At the r²SCAN+rVV10 level, hexagonal tin molybdenum oxide (Sn3MoO6) (space group No. 182) shows a net spin moment of 0.00 μ_B/atom.

According to r2SCAN, BiZrO4 (space group P-1) (at 300 K) has a lattice contribution to the thermal conductivity along a within one grain of size 100 nm of 2.0 W m⁻¹ K⁻¹, an intragranular κ_lat along the b axis (grain size 100 nm) of 1.9 W m⁻¹ K⁻¹ and an intragranular κ_lat along the c axis (grain size 100 nm) of 1.8 W m⁻¹ K⁻¹.

According to r2SCAN, monoclinic manganese vanadium oxide (Mn2V3O8) (space group No. 12) has a formation enthalpy of -2.43 eV atom⁻¹.

According to HSE06, GaAl4P4As (space group R3m) (+1.2% shear strain between [0001] and [11-20]) (remark: doubtful) has a conduction-band effective mass of 0.32 m_e.